Computed values

crystal & symmetry & theory & electron effective mass m* [m_e] \\
\hline
MoScBa$_{2}$O$_{6}$ & I4/mmm, no. 139 & r2SCAN+U & 0.84 \\